Computed values

At the r2SCAN level, Ba2Pd7ZnP3 (I-4m2) shows a unscreened plasma energy of free electrons of 3.45 eV, a least unscreened plasma energy over polarisations of 1.76 eV, a lowest plasmon of 12.18 eV, a sunlight absorbed by an opaque piece of 45 %, a daylight through a 10 nm film of 33 % and a width of hyperbolic range of 0.00 eV.
At the r²SCAN+rVV10 level, Ba2Te3 (I41/amd) shows a unscreened plasma energy of free electrons of 3.12 eV, a least unscreened plasma energy over polarisations of 0.66 eV, a lowest plasmon of 1.98 eV, a width of clear window above plasmon of 1.04 eV, a sunlight absorbed by an opaque piece of 58 % and a daylight through a 10 nm film of 92 %.